Computed values

crystal & symmetry & method & result \\
\hline
CaZnOSe & Cmc2_1 & r²SCAN & electrons per atom (filled shells, Zn 3d) 9.9; band centre from the valence band top (filled shells, Zn 3d) -5.75 eV; electrons per atom (filled shells, O 2p) 5.4; band centre from the valence band top (filled shells, O 2p) -2.74 eV; electrons per atom (filled shells, Se 4p) 5.3; band centre from the valence band top (filled shells, Se 4p) -1.84 eV \\
Ti2MnCu & P4/mmm & r²SCAN & electrons per atom (filled shells, Ti 3d) 2.9; band centre from the Fermi level (filled shells, Ti 3d) -1.96 eV; electrons per atom (filled shells, Mn 3d) 6.0; band centre from the Fermi level (filled shells, Mn 3d) -1.62 eV; electrons per atom (filled shells, Cu 3d) 9.6; band centre from the Fermi level (filled shells, Cu 3d) -3.62 eV \\
La3Co2In3 & P-62m & r²SCAN & electrons per atom (filled shells, In 5s) 1.2; band centre from the Fermi level (filled shells, In 5s) -5.41 eV; electrons per atom (filled shells, In 5p) 2.0; band centre from the Fermi level (filled shells, In 5p) -1.84 eV \\
MnRh6SiAs3 & P-6m2 & r²SCAN & electrons per atom (filled shells, As 4s) 1.6; band centre from the Fermi level (filled shells, As 4s) -12.42 eV; electrons per atom (filled shells, As 4p) 3.4; band centre from the Fermi level (filled shells, As 4p) -5.01 eV \\
NaCuC2 & P4/mmm & r²SCAN & electrons per atom (filled shells, Cu 3d) 9.6; band centre from the valence band top (filled shells, Cu 3d) -1.45 eV; electrons per atom (filled shells, C 2p) 3.3; band centre from the valence band top (filled shells, C 2p) -3.12 eV \\
YCo2RhB2 & Cmmm & r²SCAN & electrons per atom (filled shells, Y 4d) 2.1; band centre from the Fermi level (filled shells, Y 4d) -2.96 eV; electrons per atom (filled shells, Co 3d) 7.8; band centre from the Fermi level (filled shells, Co 3d) -2.26 eV; electrons per atom (filled shells, Rh 4d) 8.2; band centre from the Fermi level (filled shells, Rh 4d) -3.52 eV \\
Mn2VAl & Fm-3m & r²SCAN & electrons per atom (filled shells, Mn 3d) 5.7; band centre from the Fermi level (filled shells, Mn 3d) -2.73 eV; electrons per atom (filled shells, V 3d) 3.9; band centre from the Fermi level (filled shells, V 3d) -2.00 eV; electrons per atom (filled shells, Al 3p) 2.8; band centre from the Fermi level (filled shells, Al 3p) -3.18 eV \\
Sc2Ru5AlSi2 & P4/mbm & r²SCAN & electrons per atom (filled shells, Si 3p) 2.6; band centre from the Fermi level (filled shells, Si 3p) -4.17 eV \\
BaRh2GaSn & I4mm & r²SCAN & electrons per atom (filled shells, Ga 4p) 2.2; band centre from the Fermi level (filled shells, Ga 4p) -2.48 eV; electrons per atom (filled shells, Sn 5s) 1.5; band centre from the Fermi level (filled shells, Sn 5s) -7.56 eV; electrons per atom (filled shells, Sn 5p) 2.8; band centre from the Fermi level (filled shells, Sn 5p) -2.70 eV \\
Ni7InAs2 & I4/mmm & r²SCAN & electrons per atom (filled shells, As 4s) 1.6; band centre from the Fermi level (filled shells, As 4s) -12.86 eV; electrons per atom (filled shells, As 4p) 3.9; band centre from the Fermi level (filled shells, As 4p) -5.32 eV \\
InPS4 & P-42c & r2SCAN+rVV10 & electrons per atom (filled shells, In 5s) 0.9; band centre from the valence band top (filled shells, In 5s) -5.89 eV; electrons per atom (filled shells, In 5p) 1.5; electrons per atom (filled shells, P 3p) 2.8; electrons per atom (filled shells, S 3p) 4.5; band centre from the valence band top (filled shells, S 3p) -2.22 eV \\
RhPdPt2 & P4/mmm & r²SCAN & electrons per atom (filled shells, Rh 4d) 8.2; band centre from the Fermi level (filled shells, Rh 4d) -2.51 eV; electrons per atom (filled shells, Pd 4d) 9.2; band centre from the Fermi level (filled shells, Pd 4d) -3.14 eV; electrons per atom (filled shells, Pt 5d) 8.9; band centre from the Fermi level (filled shells, Pt 5d) -3.47 eV \\
SrAuGa6 & P4/mmm & r²SCAN & electrons per atom (filled shells, Au 5d) 9.5; band centre from the Fermi level (filled shells, Au 5d) -5.74 eV; electrons per atom (filled shells, Ga 4s) 1.1; band centre from the Fermi level (filled shells, Ga 4s) -6.57 eV; electrons per atom (filled shells, Ga 4p) 2.2; band centre from the Fermi level (filled shells, Ga 4p) -3.54 eV \\
Y4PNS2 & P2/m & r²SCAN & electrons per atom (filled shells, S 3p) 4.7; band centre from the Fermi level (filled shells, S 3p) -4.96 eV \\
MnNi6Pt5 & Cmmm & r²SCAN & electrons per atom (filled shells, Mn 3d) 5.6; band centre from the Fermi level (filled shells, Mn 3d) -2.66 eV; electrons per atom (filled shells, Ni 3d) 8.7; band centre from the Fermi level (filled shells, Ni 3d) -2.06 eV; electrons per atom (filled shells, Pt 5d) 9.0; band centre from the Fermi level (filled shells, Pt 5d) -3.65 eV \\
RbFe(SO4)2 & P-3 & r2SCAN+U & electrons per atom (filled shells, Rb 4p) 6.0; band centre from the valence band top (filled shells, Rb 4p) -7.87 eV; electrons per atom (filled shells, Fe 3d) 5.6; band centre from the valence band top (filled shells, Fe 3d) -5.83 eV; electrons per atom (filled shells, S 3p) 1.2; band centre from the valence band top (filled shells, S 3p) -6.03 eV \\
GeV4S8 & I-4m2 & r²SCAN & electrons per atom (filled shells, Ge 4s) 1.3; band centre from the valence band top (filled shells, Ge 4s) -10.72 eV; electrons per atom (filled shells, Ge 4p) 2.1; electrons per atom (filled shells, V 3d) 3.8; band centre from the valence band top (filled shells, V 3d) -2.04 eV; electrons per atom (filled shells, S 3p) 4.6 \\
C6H8N2O2S & P-1 & r2SCAN+rVV10 & electrons per atom (filled shells, N 2p) 3.3; band centre from the valence band top (filled shells, N 2p) -5.84 eV; electrons per atom (filled shells, S 3p) 4.3; band centre from the valence band top (filled shells, S 3p) -1.27 eV \\
LuHPo & P-6m2 & r²SCAN & electrons per atom (filled shells, Po 6p) 4.4; band centre from the valence band top (filled shells, Po 6p) -2.64 eV \\
Hf3Au2Al & Fd-3m & r²SCAN & electrons per atom (filled shells, Hf 5d) 3.1; band centre from the Fermi level (filled shells, Hf 5d) -2.14 eV; electrons per atom (filled shells, Au 5d) 9.4; band centre from the Fermi level (filled shells, Au 5d) -5.91 eV; electrons per atom (filled shells, Al 3p) 2.7; band centre from the Fermi level (filled shells, Al 3p) -3.65 eV \\
Sr2Ag5Zn4 & Fmmm & r²SCAN & electrons per atom (filled shells, Ag 4d) 9.9; band centre from the Fermi level (filled shells, Ag 4d) -5.12 eV; electrons per atom (filled shells, Zn 3d) 10; band centre from the Fermi level (filled shells, Zn 3d) -7.52 eV \\
Fe5Ni6Ir & Immm & r²SCAN & electrons per atom (filled shells, Fe 3d) 6.7; band centre from the Fermi level (filled shells, Fe 3d) -3.11 eV; electrons per atom (filled shells, Ni 3d) 8.8; band centre from the Fermi level (filled shells, Ni 3d) -2.33 eV; electrons per atom (filled shells, Ir 5d) 8.2; band centre from the Fermi level (filled shells, Ir 5d) -3.46 eV \\
Ba6Ca & R-3m & r²SCAN & electrons per atom (filled shells, Ba 5p) 6.0; band centre from the Fermi level (filled shells, Ba 5p) -14.66 eV \\
La6AuGa & I4/mmm & r²SCAN & electrons per atom (filled shells, Ga 4s) 1.2; band centre from the Fermi level (filled shells, Ga 4s) -6.02 eV; electrons per atom (filled shells, Ga 4p) 2.0; band centre from the Fermi level (filled shells, Ga 4p) -1.46 eV \\
Au6InSn & P4/mmm & r²SCAN & electrons per atom (filled shells, Au 5d) 9.7; band centre from the Fermi level (filled shells, Au 5d) -4.69 eV; electrons per atom (filled shells, In 5s) 1.3; band centre from the Fermi level (filled shells, In 5s) -6.40 eV; electrons per atom (filled shells, In 5p) 2.4; band centre from the Fermi level (filled shells, In 5p) -4.33 eV \\
Mn4CuZnN2 & Amm2 & r²SCAN & electrons per atom (filled shells, Mn 3d) 5.5; band centre from the Fermi level (filled shells, Mn 3d) -3.19 eV; electrons per atom (filled shells, Cu 3d) 9.7; band centre from the Fermi level (filled shells, Cu 3d) -2.94 eV; electrons per atom (filled shells, Zn 3d) 10; band centre from the Fermi level (filled shells, Zn 3d) -7.49 eV \\
Sc3Zr3In & P6_3/m & r²SCAN & electrons per atom (filled shells, In 5p) 2.8; band centre from the Fermi level (filled shells, In 5p) -2.16 eV \\
La7BBr12 & R-3 & r2SCAN+rVV10 & electrons per atom (filled shells, Br 4p) 5.3; band centre from the valence band top (filled shells, Br 4p) -4.71 eV \\
BaNp(PO4)2 & C2/c & r2SCAN+U & electrons per atom (filled shells, Ba 5p) 6.0; band centre from the valence band top (filled shells, Ba 5p) -10.58 eV; electrons per atom (filled shells, Np 6d) 1.4; band centre from the valence band top (filled shells, Np 6d) -4.17 eV; electrons per atom (filled shells, Np 5f) 3.6; band centre from the valence band top (filled shells, Np 5f) -0.66 eV \\
C30H28N2S16 & P-1 & r2SCAN+rVV10 & electrons per atom (filled shells, S 3p) 3.8; band centre from the valence band top (filled shells, S 3p) -4.53 eV \\
C6H16B10 & P-1 & r2SCAN+rVV10 & electrons per atom (filled shells, C 2p) 3.1; band centre from the valence band top (filled shells, C 2p) -5.26 eV; electrons per atom (filled shells, H 1s) 0.8; band centre from the valence band top (filled shells, H 1s) -3.81 eV; electrons per atom (filled shells, B 2p) 2.3; band centre from the valence band top (filled shells, B 2p) -3.82 eV \\
Ca2Mg2Zn & R-3m & r²SCAN & electrons per atom (filled shells, Zn 3d) 10; band centre from the Fermi level (filled shells, Zn 3d) -7.36 eV \\